DFT results

ordered ZnS₀.₆Se₀.₂Te₀.₂ in Imm2, #44 | r2SCAN+D3(BJ) (remark: doubtful: it includes the strain energy of another functional's geometry) | formation energy -0.85 eV per atom
Bi₂InAg₃ in Cmcm, #63 | r2SCAN+rVV10 | formation energy 0.07 eV per atom
ErPdBi in F-43m | PBE+D3 | formation energy -0.93 eV per atom
Al₂ZnSc₂ in P4/mbm, #127 | GGA-PBEsol | formation energy -0.40 eV per atom
Li₂TeO₄ in P4₁22, #91 | r²SCAN | formation energy -1.68 eV per atom
Cu₂Pt₉Pd in P4/mmm, #123 | r²SCAN | formation energy -0.11 eV per atom
PtIrCa₂N in P4/mmm, #123 | r²SCAN | formation energy -0.78 eV per atom
Ga₂BeHf in P4/mmm, #123 | r²SCAN | formation energy -0.34 eV per atom
WSr₂O₅ in Pnma, #62 | HSE | formation energy -2.66 eV per atom
Ga7Ru(BF4)8 in P1 | r²SCAN | formation energy -2.54 eV per atom
SrZnSn in P-6m2 | RPA@r2SCAN | formation energy -0.55 eV per atom
PdLaGeSi in Cmcm, #63 | r²SCAN | formation energy -0.92 eV per atom